Computed values

Ni2Mn3Sb(PO4)6 (space group #1) by hybrid DFT (HSE06) => computed minimum direct band gap 2.70 eV, computed Eg (with SOC) 2.64 eV
In4AlAs2NSb2 (space group #8) by hybrid DFT (HSE06) => computed VBM–CBM gap 0.0 eV
Cs2SrPuO4 (space group #10) by hybrid DFT (HSE06) => computed VBM–CBM gap 3.1 eV
AlB2-type CrB2 (space group P6/mmm) by DFT (r2SCAN) => bare Drude plasma energy 4.21 eV, lowest plasmon energy 11.18 eV, solar absorptance αs (opaque) 45 %, fraction of daylight transmitted by a 10-nm-thick film 24 %, mean ε2 over 800–2500 nm (interband only, no Drude term) 28